{"formula": "Cu1 Ru1 Y2", "sg": "P4/mmm", "case": "99Ru Mössbauer parameters", "xc": "r2SCAN meta-GGA", "ruthenium isomer shift referenced to metallic ruthenium [mm/s]": -0.08, "Ru quadrupole coupling constant [mm/s]": 0.34, "V_zz(Ru) [×10²¹ V/m²]": 4.42, "EFG asymmetry (Ru)": 0.00}
{"formula": "Eu1 Mn1 O1 P1", "sg": "Pmc21", "xc": "r2SCAN meta-GGA", "highest spin moment in any atom-centred sphere [μB]": 6.37, "energy difference E_non-AM − E_AM between the most stable non-altermagnetic and altermagnetic orders [meV per magnetic atom]": -20}
{"formula": "c-In2O3", "case": "silicon substituting for indium paired with a missing indium atom", "xc": "r2SCAN meta-GGA", "pair binding energy (positive means attraction) for (Si(In)–v(In))^2- from Si(In)^+ + v(In)^3- [eV]": 1.60}
{"formula": "Ca1 Ge1 O5 Pb1", "sg": "C2/c", "xc": "r2SCAN meta-GGA", "m*_DOS (electrons) [m_e]": 0.39, "conduction band effective density of states N_c at 300 K [per cm³]": 6.2e+18, "energy difference between the first and second conduction bands [eV]": 2.35, "hole effective mass [m_e]": 2.1, "valence-band density-of-states effective mass [m_e]": 5.0, "300 K effective density of valence-band states N_V [per cm³]": 2.8e+20}
{"formula": "Ge2 In1 Pt2", "sg": "C2/m", "xc": "r2SCAN meta-GGA", "5d orbital population per Pt atom (occupied states)": 9.0, "mean energy of the filled platinum 5d states measured from the Fermi level [eV]": -4.10, "5s orbital population per In atom (occupied states)": 1.3, "mean energy of the filled indium 5s states measured from the Fermi level [eV]": -5.30, "5p orbital population per In atom (occupied states)": 1.7, "mean energy of the filled indium 5p states measured from the Fermi level [eV]": -4.56}
{"formula": "PbCd2S3", "sg": "C2/c", "xc": "r²SCAN50", "calculated direct band gap [eV]": 4.012}
{"formula": "Cu2 Mg1 Se4 Sn1", "sg": "P-42m", "xc": "r2SCAN meta-GGA", "plasma energy ħω_p [eV]": 0.50, "rms band velocity at the Fermi level [×10⁵ m/s]": 2.49, "bulk resistivity × electron mean free path [×10⁻¹⁶ Ω m²]": 599, "lowest free-carrier plasma energy [eV]": 0.47, "maximum plasma frequency [eV]": 0.52, "resistivity × MFP along the best axis [×10⁻¹⁶ Ω m²]": 583}
{"formula": "Cl3 Li6 N1", "sg": "P-3m1", "xc": "r2SCAN meta-GGA", "E_f [eV per atom]": -1.46}
{"formula": "zinc-blende BeTe", "case": "tin substituting for tellurium, substitution level 1/27", "xc": "r2SCAN meta-GGA", "unit cell dimension a [Å]": 5.660, "mean distance between the dopant and its 4 nearest neighbours [Å]": 2.510, "relative change in volume per atom [%]": 0.106}
{"formula": "B11 TiAu", "xc": "GGA-PBEsol", "mean density of states in a window of roughly ±0.2 eV centred on E_F [states/eV per atom]": 0.523, "average Fermi velocity [10⁵ m/s]": 4.238, "G_VRH [GPa]": 71.18, "Hill-averaged Young's modulus [GPa]": 186.3, "c11 [GPa]": 208.1, "c12 [GPa]": 141.0}
{"formula": "orthorhombic PtGe", "xc": "PBEsol with spin–orbit coupling", "ρ_a(300 K) [μΩ-cm]": 32, "ρ (I ∥ b) at 300 K [μΩ-cm]": 22, "resistivity parallel to c at 300 K [μΩ-cm]": 27}
{"formula": "Cr", "sg": "Pm-3n", "xc": "r2SCAN meta-GGA", "CIELAB lightness L*": 84, "CIELAB a*": 1, "yellowness (b*)": 3, "chroma C*": 3}
{"formula": "MnIr8", "sg": "I4/mmm", "xc": "r2SCAN meta-GGA", "average volume per atom [Å3/atom]": 14.1}
{"formula": "Pb3 S2 Se3 Sn2", "sg": "R3m", "case": "(11-20) surface, 6.3-Å-thick slab", "xc": "HSE06 hybrid DFT", "remark": "doubtful: the cells may differ in a second way, such as a distortion that only some of them made, so their differences needn't come from the stated change", "surface IP [eV]": 4.62}
{"formula": "B4 Ni1 Rh4 Y2", "sg": "Fmmm", "xc": "r2SCAN meta-GGA", "spectral reflectance R(λ) at 450 nm [%]": 42, "spectral reflectance R(λ) at 550 nm [%]": 52, "spectral reflectance R(λ) at 633 nm [%]": 54, "spectral reflectance R(λ) at 650 nm [%]": 54}
{"formula": "V2MoCo9", "sg": "R3m", "xc": "r²SCAN with spin–orbit coupling", "magnetic anisotropy ΔE [meV per magnetic atom]": -0.014, "spin-only magnetisation [T]": 0.42}
{"formula": "Ca2 Cu1 Pd4 Sb3", "sg": "P-4m2", "xc": "r2SCAN meta-GGA", "shear modulus [GPa]": 16.2, "elastic modulus [GPa]": 45.8, "ν": 0.42, "density [g/cm³]": 7.34, "hydrostatic bulk modulus [GPa]": 87.6}
{"formula": "Ba1 P10 Si7", "sg": "P1", "case": "electrons in the conduction band", "xc": "HSE06 with spin–orbit coupling", "thermoelectric power at 900 K and a carrier density of 1e+18 cm⁻³ [μV K⁻¹]": -625, "thermoelectric power at 900 K and a carrier density of 1e+19 cm⁻³ [μV K⁻¹]": -429, "thermoelectric power at 900 K and a carrier density of 1e+20 cm⁻³ [μV K⁻¹]": -244, "thermoelectric power at 900 K and a carrier density of 1e+21 cm⁻³ [μV K⁻¹]": -97}
{"formula": "Rb3HS", "sg": "P-1", "xc": "r²SCAN+rVV10", "distance to the convex hull [meV/atom]": 60, "E_coh per atom [eV per atom]": 2.37, "density [g/cm³]": 2.87}
{"formula": "Al1 Pt4 Sc2 Si3", "sg": "P-4m2", "xc": "r2SCAN meta-GGA", "density of states at the Fermi level with spin-orbit coupling [per eV per atom]": 0.48, "cohesive energy with SOC [eV per atom]": 5.68}
{"formula": "Al1 Li1 Pd2", "sg": "I4/mmm", "xc": "r2SCAN meta-GGA", "magnetic moment per atom [μB/atom]": 0.00}
{"formula": "apatite-type Ba10(PO4)6S", "case": "electrons in the conduction band", "xc": "HSE06 with spin–orbit coupling", "(S²σ/τ)_max at T = 300 K [×10¹⁰ W/(m K² s)]": 4.5, "(S²σ/τ)_max at T = 600 K [×10¹⁰ W/(m K² s)]": 9.0, "(S²σ/τ)_max at T = 900 K [×10¹⁰ W/(m K² s)]": 11}
{"formula": "F8 Li3 V2", "sg": "P21/c", "xc": "r²SCAN+U", "PDOS(E_F) of vanadium 3d orbitals per eV per atom of V": 1.83, "PDOS(E_F) of fluorine 2p orbitals per eV per atom of F": 0.051}
{"formula": "Ag1 Al2 Cu1", "sg": "Cm", "xc": "vdW-DF3-opt2", "calculated energy band gap [eV]": 0.00}